compound, space group, case, method, result
BiScS₃, "P2₁/m, no. 11", "(10-2) surface, S termination above ScS, from the bulk band edges", r2SCAN+rVV10, E_vac − E_CBM 4.22 eV
Ba₄Y₂Cu₅FeO₁₄, "Cmmm, no. 65", "(110) surface, half a plane of Ba termination above O, O and YCu and, on the other side, half a plane of Ba termination above CuO and O", DFT (r2SCAN), avg. surface energy γ_s 1.13 J/m2; mean direction-averaged surface stress (tensile positive) 1.7 N/m
LuSe5, Cmcm, -1.5% biaxial strain in the (010) plane, r2SCAN+D3(BJ), V/N 26.1 A^3/atom
ScAu₂Zn₂Ga, "P-3m1, no. 164", -, DFT (r2SCAN), size of the Zn NMR quadrupolar coupling C_Q 16.1 MHz; highest Zn NQR frequency 4.84 MHz; Ga-site V_zz -9.39 ×10²¹ V/m²; η_Q(Ga) 0.00; size of the Ga NMR quadrupolar coupling C_Q 38.8 MHz; highest Ga NQR frequency 19.4 MHz
Ru2InSn, P4/mmm, -, DFT (r2SCAN), Ru-site V_zz -0.14 ×10²¹ V/m²; η_Q(Ru) 0.00; size of the Ru NMR quadrupolar coupling C_Q 1.54 MHz; highest Ru NQR frequency 0.461 MHz; In-site V_zz 1.70 ×10²¹ V/m²; η_Q(In) 0.00
SrBe₂N₂, "I4/mcm, no. 140", -, DFT (r2SCAN), volumetric mass density 3.75 g cm⁻³; ΔE vs. competing phases -122 meV atom⁻¹; cohesive energy of the solid 5.02 eV/atom
ScSbSe₂, "P2₁/m, no. 11", -, r2SCAN+rVV10, V/N 26.3 A^3/atom
CsBiFeCl₆, "C2, no. 5", -, r2SCAN+U+rVV10, m_h* (2° from a) 3.5 m₀; effective hole mass parallel to b 16 m₀; valence-band hole effective mass at an angle of 2° to the reciprocal axis c* 25 m₀